At the PET-MAD-S 1.6 (machine-learned potential) level, ordered Ga2SiTe0.5Se0.5 (I-4, no. 82) (pressurized to 2 GPa) shows a mean atomic volume of 23.6 Å³ per atom.
At the r2SCAN with spin–orbit coupling level, holes in rock-salt CdS (Fm-3m) (remark: The undoped crystal's own electrons and holes change the coefficient by 10 μV/K or more up to 10¹⁸ per cm³ at 600 K and up to 10¹⁹ at 900 K, and the second set's often at heavier doping and lower temperature too. Those values, of which some even have their sign reversed, hang on the gap, and on giving electrons and holes the same relaxation time. r2SCAN usually makes a gap too narrow. HSE06 gives these bands a gap of 1.23 eV) shows a thermopower at 600 K for a doping level of 1e+18 cm⁻³ of 728 uV/K, a thermopower at 600 K for a doping level of 1e+19 cm⁻³ of 606 uV/K, a thermopower at 600 K for a doping level of 1e+20 cm⁻³ of 409 uV/K and a thermopower at 600 K for a doping level of 1e+21 cm⁻³ of 210 uV/K.
At the GGA-PBEsol level, Sc2C (Fd-3m) (remark: doubtful) shows a room-temperature resistivity of 61.5 uOhm cm.
At the r2SCAN meta-GGA level, Nb2Cr3Mn (P63/mmc, no. 194) shows a N_4d(E_F) of Nb in states/(eV·Nb atom) of 0.62, a N_3d(E_F) of Cr in states/(eV·Cr atom) of 0.77 and a N_3d(E_F) of Mn in states/(eV·Mn atom) of 0.79.
According to r2SCAN meta-GGA, the (011) Pr2Ni2Sn surface (Immm, no. 71) (top layer PrNi, then Sn) has an outward displacement of the outermost Ni atoms relative to the slab centre of -0.44 Å and an outward displacement of the outermost Pr atoms relative to the slab centre of 0.05 Å.
According to r2SCAN meta-GGA, CaLa3Co (Pm-3m, no. 221) has a max. atomic-sphere spin moment m_s of 0.77 Bohr magnetons.
According to r2SCAN meta-GGA, BaSrAuSi3 (Fmmm, no. 69) has a maximum ρλ over the transport axes of 166 ×10⁻¹⁶ Ω m².
According to SevenNet-l3i5+D3(BJ) (machine-learned potential), In2Ga4PAs5 (Pmm2, no. 25) (-3.6% axial strain along [001] at fixed cross-section) has a lowest zone-center optical phonon frequency (negative if imaginary) of 46.01 cm-1.
At the r2SCAN+U+rVV10 level, Cs3VBr7 (P4/mbm, no. 127) shows an effective density of states in the valence band at 300 K of 8.9e+20 cm⁻³, a ΔE to next VB (same spin) of 0.00 eV and a magnitude of the VBM offset between spin channels of 0.02 eV.
According to HSE06 hybrid DFT, Cu2NiAl3 (P4/mmm, no. 123) has a lowest zone-center optical phonon frequency (negative if imaginary) of 118.7 cm-1.
According to r2SCAN meta-GGA, MgZnSnO4 (Imma, no. 74) has an energy above the ground-state hull of 0.0 meV atom⁻¹, a cohesive energy of 4.68 eV/atom, a density of 5.64 g/cm³ and a formation energy per atom including spin-orbit coupling of -2.128 eV/atom.
According to r2SCAN+D3(BJ)-ATM, a B-on-Ga substitution (B_Ga) (site 1 of 7) in Ga7P3Sb4 (Cm, no. 8) (site fraction 1/21) (remark: doubtful: it includes the strain energy of another functional's geometry) has a ΔE_sub of 1.13 eV.
According to r2SCAN+rVV10 shifted to the HSE06 gap, La3AgGeSe7 (P63, no. 173) has a calculated absorption edge offset above E_g of 0.37 eV, a photon energy hν at the 10 per micron onset of direct absorption of 2.93 eV, a direct absorption coefficient at 589 nm of 0.00 per μm and an ideal solar cell efficiency η (thickness L = 0.5 μm, direct absorption) of 9.5 %.
At the r2SCAN with HSE06 band edges level, a P vacancy defect (Vac_P) in Cu2P7 (C2/m, no. 12) (Wyckoff position 8j (0.02, 0.25, 0.58), chemical potential limit giving the lowest defect formation energy) (remark: further charges may be stable) shows a defect formation energy at the valence band maximum (q = 0) of 1.35 eV, a defect formation energy at the valence band maximum (q = -1) of 2.48 eV, a defect formation energy at the valence band maximum (q = -2) of 4.14 eV and a defect formation energy at the valence band maximum (q = -3) of 5.87 eV.
At the r2SCAN meta-GGA level, ScPt2Si3 (C2/m, no. 12) shows a shear modulus of 62.7 GPa, a Young's modulus E of 167 GPa, a lateral contraction ratio ν of 0.33, a density of 9.02 g/cm³, a K of 164 GPa and a universal anisotropic index of 0.32.
At the r2SCAN meta-GGA level, Cu6TaVSe8 (P-4m2, no. 115) shows a Cu 3d orbital occupancy per atom of 9.7, a band center ε_3d − E_VBM of occupied Cu states of -2.35 eV, a Ta 5d orbital occupancy per atom of 4.0, a V 3d orbital occupancy per atom of 3.9, a band center ε_3d − E_VBM of occupied V states of -2.43 eV and a Se 4p orbital occupancy per atom of 4.6.